Computed values

- CeZrGe$_2$O$_8$ (I$\bar{4}$m2): r²SCAN energy separation between the two lowest conduction bands 0.00 eV, m$_h$* 1.7 m_e, valence-band density-of-states effective mass 9.9 m_e, valence-band effective DOS at 300 K 7.8e+20 per cm³, energy separation ΔE to the next valence band 0.00 eV
- LaF$_3$ (P$\bar{3}$c1): r²SCAN energy separation between the two lowest conduction bands 0.00 eV, m$_h$* 2.5 m_e, valence-band density-of-states effective mass 3.3 m_e, valence-band effective DOS at 300 K 1.5e+20 per cm³, energy separation ΔE to the next valence band 0.02 eV
- ScGaF6 (Fm-3m): r²SCAN energy separation between the two lowest conduction bands 0.00 eV, m$_h$* 3.7 m_e, valence-band density-of-states effective mass 17 m_e, valence-band effective DOS at 300 K 1.7e+21 per cm³, energy separation ΔE to the next valence band 0.00 eV